Calculated properties

Formula; Space group; Method; Result
CdO; Fm-3m; LDA; "cell volume 100.9 Å³; number of formula units Z 4"
Nb3W; Pm-3n; HSE12; "cell volume 140.6 Å³; number of formula units Z 2"
Hg2SnGeAs4; I-4; r2SCAN+rVV10; "cell volume 424.3 Å³; number of formula units Z 2"
CsLaCdTe3; Cmcm; r2SCAN+SOC; cell volume (24 atoms) 984.0 Å³
Ba6Y2Ti4O17; P63/mmc; r2SCAN; cell volume (Z = 2) 906.5 Å³
DyRhSn; P-62m; r2SCAN; "cell volume 187.4 Å³; number of atoms in the cell 9; volume per atom 20.82 Å³"
johannsenite (CaMnSi2O6); -; r2SCAN+U; "cell volume 462.8 Å³; number of formula units Z 4"
AuInSb2; P4mm; r2SCAN+D3(BJ)-ATM; cell volume (4 atoms) 95.32 Å³
Mg2Zn3S3Se2; Cm; r2SCAN; "cell volume 440.1 Å³; number of formula units Z 2; volume per atom 22.01 Å³"
rucklidgeite (PbBi2Te4); -; PBE; cell volume (hexagonal axes, 21 atoms) 755.6 Å³
CaTa2O6; Pnma; r2SCAN+D3; "cell volume 442.1 Å³; number of atoms in the cell 36"
PbI2; Cmce; optB86b-vdW; cell volume (12 atoms) 513.6 Å³